First-principles data

[DFT (r2SCAN)] tetragonal Cu3Sr2O4Br2 (space group No. 139), (112) face, terminated by Cu2O2 over Sr, from the bulk band edges: E_vac − E_VBM = 4.5 eV
[DFT (r2SCAN)] cubic ReNb (space group No. 221): unscreened Drude ħω_p = 5.41 eV, lowest plasmon energy = 14.90 eV, −ε1/ε2 at 633 nm = 0.08, total solar absorptance of an opaque surface = 39 %, VLT (10 nm film) = 17 %, average interband contribution to Im(ε) in the 800–2500 nm range = 36
[DFT (r2SCAN)] Ni2Bi3Te (space group C2/m): distance between the nearest nickel and tellurium atoms = 2.57 Å, distance between the nearest nickel and bismuth atoms = 2.65 Å
[ωB97X] tetragonal Th4N4BrF3 (space group No. 107): calculated minimum direct energy gap = 8.815 eV
[r²SCAN+rVV10] monoclinic UY2Cs2Te6 (space group No. 12): energy separation to the next valence band of the same spin = 0.00 eV
[DFT (r2SCAN)] Pd4AgZn15 (space group P4/mmm): DOS at EF = 0.24 per eV per atom
[r²SCAN+U+rVV10] KMn2SnBr8 (space group P-3): E_above_hull = 127 meV atom⁻¹, ρ = 3.93 g/cm3, ΔEf with SOC = -1.113 eV per atom
[DFT (r2SCAN)] cubic W7Ti (space group No. 229), neutral vacancy on the Ti sublattice, Ti-rich: formation energy before relaxation = 4.94 eV, Δμ_tot = 0.0 μ_B
[HSE06+SOC] AgCuAl2Se4 (space group I-42m): Seebeck coefficient along a at zero doping and T = 900 K = -679 uV/K, c-axis Seebeck coefficient αc (undoped, T = 900 K) = -656 uV/K
[DFT (r2SCAN)] Y2CuGaGe2 (space group Pmm2): σ_abs/V for a small spherical nanoparticle in water at λ = 400–700 nm = 15 μm²/μm³, σ_abs/V for a small spherical nanoparticle in water at λ = 700–1350 nm = 4.9 μm²/μm³
[r²SCAN+rVV10] rhombohedral PdLa8As3Te4 (space group No. 166): spontaneous magnetization = 0.041 T, Fermi-level spin polarization = -15 %
[G₀W₀@r²SCAN] monoclinic PdSiS3 (space group No. 12), start: r²SCAN: minimum direct G0W0 band gap (r2SCAN starting point) = 2.59 eV, energy difference between the lowest direct and fundamental quasiparticle gaps (G₀W₀, r²SCAN starting point) = 0.29 eV
[SCAN+rVV10] trigonal Y2O (space group No. 164), on the lattice of Sc2O: density of states N(E) averaged over approximately EF ± 0.2 eV = 0.780 states/eV per atom, mean Fermi speed = 2.591 10⁵ m/s
[r²SCAN+rVV10 shifted to the HSE06 gap] orthorhombic CsO8 (space group No. 71): calculated absorption onset energy minus bandgap = 0.11 eV, direct optical absorption onset E_onset at 10 μm⁻¹ = 1.78 eV, ideal solar cell efficiency for a 0.5 μm thick absorber with direct absorption only = 27.0 %
[rMS-RPBEl] Cs2Sr2PAs (space group P4mm), -2.25% biaxial strain in the (001) plane, other dimensions held: E(ε) − E(0) = 5.961 meV atom⁻¹, average in-plane stress (σxx + σyy)/2 (tensile > 0) = -0.978 GPa
[r²SCAN+rVV10] trigonal ordered Mg0.5Cd0.5Se (space group No. 156): Pugh ratio (K/G) = 3.45, P-wave velocity VP = 4.01 km/s, shear wave velocity = 1.83 km/s, average sound velocity = 2.07 km/s, θ_Debye = 204 K, minimum lattice thermal conductivity = 0.47 W/(m·K)
[DFT (r2SCAN)] hexagonal IrTi3Zr2 (space group No. 194): partial DOS of Zr 4d states at EF per eV and Zr atom = 0.84, partial DOS of Ti 3d states at EF per eV and Ti atom = 1.18, partial DOS of Ir 5d states at EF per eV and Ir atom = 0.098
[DFT (r2SCAN)] orthorhombic Sn3Pd2La3 (space group No. 63): partial DOS of La 5d states at EF per eV and La atom = 0.46, partial DOS of La 4f states at EF per eV and La atom = 0.063, partial DOS of Pd 4d states at EF per eV and Pd atom = 0.17, partial DOS of Sn 5s states at EF per eV and Sn atom = 0.016, partial DOS of Sn 5p states at EF per eV and Sn atom = 0.31
[hybrid DFT (HSE06)] Ni2AuIn (space group I-4m2): calculated Eg = 0.0 eV
[DFT (r2SCAN)] cubic AlAu4 (space group No. 198), (001) face, 10.4 Å film: density of states N(E) averaged over approximately EF ± 0.2 eV = 0.286 states/eV per atom
[DFT (r2SCAN)] hexagonal CuMg3Y3Ge2 (space group No. 189): DOS at EF = 0.20 per eV per atom
[DFT (r2SCAN)] tetragonal Zn2ScY (space group No. 123): ΔEf = -0.4 eV per atom
[r²SCAN+rVV10] monoclinic SnPu2Cl8 (space group No. 12): calculated minimum direct band gap = 0.84 eV, bandgap calculated with spin–orbit coupling (SOC) = 0.75 eV
[DFT (r2SCAN)] cubic SnIrMnTi (space group No. 216), neutral Ir on the Sn site, 32-atom cell (remark: doubtful: the moment doesn't fit the electron count, so bands are partly filled on this k-mesh): total spin moment per cell = 23.35 μ_B, largest atomic spin magnetic moment = 3.527 μ_B
[r²SCAN+rVV10 with HSE06 band edges] Cu2GeTe3(010) (Imm2)/ZrSiO4(100) (I41/amd) Schottky contact (remark: this method failed a lab check: a barrier's change between two metals on one substrate): n-type SBH = 2.57 eV, p-type SBH = 3.92 eV
[HSE03] orthorhombic ordered Hg0.25Zn0.75S0.25Te0.75 (space group No. 38): calculated widest gap in the density of states around EF = 0.811 eV, calculated energy separation between the highest filled and lowest empty states = 0.811 eV
[DFT (r2SCAN)] orthorhombic BeSiN2: mean linear thermal expansivity at 1300 K = 7.1 10⁻⁶/K
[DFT (r2SCAN)] monoclinic GdLiP4O12 (space group No. 15) (remark: without LO-TO splitting): highest-frequency Γ mode without LO–TO splitting = 1320 1/cm
[r²SCAN with HSE06 band edges] orthorhombic ordered Sr0.5Ca1.5Ge (space group No. 26), vacancy on the Ge sublattice, site 2a at 0 0.36 0.76, in the growth that favours it most (remark: further charges may be stable): E_form (EF at midgap) = 0.53 eV
[r²SCAN+rVV10] ZnH2Cl2 (space group P42/mmc) (remark: At 298 K the displacement of H is too large for harmonic theory to hold): average self-force constant of Zn = 125 N/m, average self-force constant of H = 194 N/m, average self-force constant of Cl = 92 N/m
[r²SCAN+U+rVV10] high-temperature monoclinic CrI3, at 600 K: lattice component of thermal conductivity (κl) = 1.1 W/(m·K), isotopically pure lattice thermal conductivity = 1.1 W/(m·K), lattice thermal conductivity of a polycrystal with 100 nm grains = 0.94 W/(m·K), lattice heat diffusivity = 0.95 mm²/s, volumetric heat capacity at constant volume = 1.19 MJ/(m³ K), heat-capacity-weighted relative anharmonic linewidth (% of phonon frequency) = 2.6
[DFT (r2SCAN)] CaAs2O6 (space group P-31m), (10-11) surface: E_ads (H2O, metal/metalloid ion site) = -1.12 eV, E_ads (CO, metal/metalloid ion site) = -0.38 eV, ΔΔE_ads(CO − H2O) at a metal/metalloid ion site = 0.74 eV